* ZrCoSi (Pnma): r2SCAN per-atom electron population of the occupied Zr(4d) states 3.1, mean energy of the filled zirconium 4d states measured from the Fermi level -2.48 eV, per-atom electron population of the occupied Co(3d) states 7.9, mean energy of the filled cobalt 3d states measured from the Fermi level -2.03 eV, per-atom electron population of the occupied Si(3p) states 3.1, mean energy of the filled silicon 3p states measured from the Fermi level -3.40 eV
* CuS2 (Pa-3): r²SCAN+rVV10 per-atom electron population of the occupied Cu(3d) states 9.6, mean energy of the filled copper 3d states measured from the Fermi level -2.79 eV, per-atom electron population of the occupied S(3p) states 4.4, mean energy of the filled sulfur 3p states measured from the Fermi level -4.51 eV
* YZr3Ir2 (Pmc2_1): r2SCAN per-atom electron population of the occupied Y(4d) states 2.1, mean energy of the filled yttrium 4d states measured from the Fermi level -2.13 eV, per-atom electron population of the occupied Zr(4d) states 3.0, mean energy of the filled zirconium 4d states measured from the Fermi level -2.24 eV, per-atom electron population of the occupied Ir(5d) states 7.9, mean energy of the filled iridium 5d states measured from the Fermi level -3.14 eV
* Y2FeSi2 (Immm): r2SCAN per-atom electron population of the occupied Y(4d) states 2.2, mean energy of the filled yttrium 4d states measured from the Fermi level -2.07 eV, per-atom electron population of the occupied Fe(3d) states 6.7, mean energy of the filled iron 3d states measured from the Fermi level -2.59 eV, per-atom electron population of the occupied Si(3p) states 3.1, mean energy of the filled silicon 3p states measured from the Fermi level -2.88 eV